| compound | symmetry | functional | remark | result |
|---|---|---|---|---|
| tetragonal In2Se5 | I4/m | DFT (PBEsol) | - | heat capacity at 300 K under constant pressure 168.98 J/(mol K); standard entropy at 298.15 K 292.25 J/(mol K); direction-averaged n(0) 3.376 |
| cubic GeRu | Pm-3m | DFT (PBEsol) | - | heat capacity at 300 K under constant pressure 47.62 J/(mol K); standard entropy at 298.15 K 60.70 J/(mol K) |
| tetragonal GeRu2Zr | P4/mmm | r2SCAN meta-GGA | doubtful: the result may have an error that comes from the set-up or the analysis | heat capacity at 300 K under constant pressure 94.92 J/(mol K); standard entropy at 298.15 K 123.68 J/(mol K) |
| cubic CSn7 | P-43m | DFT (PBEsol) | - | heat capacity at 300 K under constant pressure 189.60 J/(mol K); standard entropy at 298.15 K 332.32 J/(mol K) |
| AgScS2 | P3m1 | DFT (PBEsol) | doubtful: the result may have an error that comes from the set-up or the analysis | heat capacity at 300 K under constant pressure 92.68 J/(mol K) |
| tetragonal AuCuIn4 | P4/mmm | DFT (PBEsol) | - | heat capacity at 300 K under constant pressure 152.82 J/(mol K); standard entropy at 298.15 K 265.50 J/(mol K) |